| compound | space group | system | method | remark | result |
|---|---|---|---|---|---|
| NaLiH4O2BrI | Pm | at 8 GPa | LDA | - | minimum optical phonon frequency ω_min at the Γ point (imaginary modes negative) 87.71 cm^-1; ⟨ε∞⟩ 3.493; zero-frequency electronic refractive index (directional average) 1.869 |
| orthorhombic RbAlSe2 | Fddd, no. 70 | - | r²SCAN+rVV10 | - | calculated VBM–CBM gap 3.12 eV |
| monoclinic Ba2NiBr6 | P2_1/c, no. 14 | - | r²SCAN+U+rVV10 | - | convex hull distance ΔE_hull 16 meV per atom; ρ 4.87 g/cc |
| tetragonal MgZnCuInS4 | I-4, no. 82 | +6.75% shear, axes [001] and [110] | r2SCAN | - | minimum optical phonon frequency ω_min at the Γ point (imaginary modes negative) 84.33 cm^-1 |
| orthorhombic CoUO4 | Imma, no. 74 | - | r²SCAN+U | - | stiffness coefficient c11 281 GPa; stiffness coefficient c12 39.7 GPa; stiffness coefficient c13 11.5 GPa; stiffness coefficient c22 272 GPa; stiffness coefficient c23 75.2 GPa; stiffness coefficient c33 229 GPa |
| K2NaInSb2 | Cmce | Ga substituting for In, 1 in 4 | DD-PBE0 | - | calculated maximum bandgap in the neighbourhood of the Fermi energy 1.227 eV; calculated energy gap between occupied and unoccupied states 1.227 eV |
| tetragonal LaYS2F2 | P4mm, no. 99 | - | r2SCAN | signs depend on the cell's orientation | d33 coefficient for second-harmonic generation 4.34 pm/V; d31 coefficient for second-harmonic generation 1.50 pm/V |
| tetragonal KMnSb | P4/nmm, no. 129 | - | r²SCAN+rVV10 | - | formation energy -0.54 eV/atom |